Crystal	Symmetry	Functional	Remark	Total spin moment per formula unit [μB]
Al3CuFe2	No. 123	HSE06	doubtful: a missing or small moment may come from starting with too little spin, or none	0.00
MnSn2B2O6	No. 12	r²SCAN+U+rVV10	-	0.00
CsSiCl3	No. 221	r²SCAN+rVV10	-	0.00
Nd2SiSe	No. 141	r²SCAN+rVV10	4f moments left out	0.00
L12 GaFe3	-	r²SCAN+rVV10	-	7.22
SrCuN	P4/mmm	r²SCAN+rVV10	-	0.00
TiHfMnIn2S6	No. 5	mBEEF	another spin order may be lower	5.00
Pt3V	No. 221	PBE	-	1.3
yttrium zirconate	No. 38	r2SCAN	-	0.00
Os3Ti2Si	No. 164	r2SCAN	-	0.00
Mn5Te4	I4/m	r2SCAN	another spin order may be lower	15.70
FeVF6	No. 148	rev-vdW-DF2+U	-	3.00
SnLa2O	No. 129	r2SCAN	-	0.00
CuHfSiAs	No. 129	r²SCAN+rVV10	-	0.00
Cr2WNi9	P-3m1	PBEsol	another spin order may be lower	6.21
lithium nickel vanadate	No. 74	r²SCAN+U	-	0.00
GaCu2Mn	No. 123	r²SCAN+rVV10	not the ground state	3.61
CrGeSbO6	P42nm	r²SCAN+U	-	0.00
NiPdCo	No. 156	PW91	another spin order may be lower	2.80
PrAgBi2	P4/nmm	r2SCAN	4f moments left out	0.00
Hf2VNbO8	Pmm2	PBE	another spin order may be lower	1.91
VTi2CN2	No. 71	r2SCAN	-	0.00
zirconium orthogermanate	No. 65	r2SCAN	-	0.00
NbTiLaO6	No. 149	r2SCAN	-	0.00
hollandite-type Mn4AgO8	-	r²SCAN+U	-	13.0
Co2W	No. 71	PBEsol	another spin order may be lower	0.81
Ni2Fe5	No. 139	r2SCAN	-	15.3
Li2Ta2OSF8	P4/n	r²SCANh	-	0.00
spinel V2MgO4	-	PBEsol	not the ground state	3.77
Sc2Co9Ga	P4/mmm	HSE06	another spin order may be lower	14.00
C14 YOs2	P63/mmc	BEEF-vdW	-	0.00
Hg3Sr3Sb4	No. 10	r2SCAN	-	0.00